According to DFT (r2SCAN), Sr2GeO4 [#11] has a mh* (∥ b) of 1.2 m0 and an effective hole mass mh parallel to [101] of 6.1 m0.

At the DFT (r2SCAN) level, Sr3Si2B6O16 [#2] (at T = 300 K) shows a single-grain lattice thermal conductivity κl (a axis, 100 nm grain) of 4.0 W m-1 K-1, a κL along b in a single 100 nm grain of 2.3 W m-1 K-1 and a lattice thermal conductivity κL of an individual 100 nm crystallite along the c axis of 4.3 W m-1 K-1.

At the DFT (r2SCAN) level, ZrAl2Si [#139] shows a ħω_p (intraband, unscreened) of 4.84 eV, a minimum Drude plasma frequency over polarization directions of 4.50 eV, a lowest plasmon frequency of 17.42 eV, a total solar absorptance of an opaque surface of 43 %, a daylight transmittance of a 10 nm film of 15 % and a width of the hyperbolic frequency range of 0.00 eV.

According to hybrid DFT (HSE06), BaMgAg2V2O8 [#147] (under uniaxial strain of +1.6% in the [0001] direction) has a volume per atom of 13.8 Å³ per atom.

According to DFT (r2SCAN), Ba3Ni3As4 [#12] (remark: the magnetic order is undecided) has a net magnetic moment μ of 0.02 μB per atom.

According to r²SCAN+rVV10, C4H11Br2N [#62] has a Vzz(N) of 1.03 ×10²¹ V/m², an EFG asymmetry parameter η at the N site of 0.18, a N quadrupolar coupling magnitude of 0.509 MHz and a highest zero-field quadrupole resonance frequency of the N nuclei of 0.404 MHz.

At the DFT (r2SCAN) level, Ti6Sn2P [P-62m] shows an ε2^inter(0.5 eV) of 59, an ε2^inter(0.75 eV) of 48, an ε2^inter(1 eV) of 38, an ε2^inter(1.25 eV) of 37, an ε2^inter(1.5 eV) of 30 and an ε2^inter(2 eV) of 14.

According to HSE06 + spin-orbit coupling, n-type carriers in Cu2SiS3 [#36] has a maximum S²σ/τ at room temperature of 12 ×10¹⁰ W/(m K² s), a maximum S²σ/τ at 600 K of 32 ×10¹⁰ W/(m K² s) and a maximum S²σ/τ at 900 K of 49 ×10¹⁰ W/(m K² s).